First-principles data

Calculations on a neutral Mn vacancy in TaMnGe (space group P-62m) (Mn-rich) with r2SCAN yield an E_f of 1.2 eV.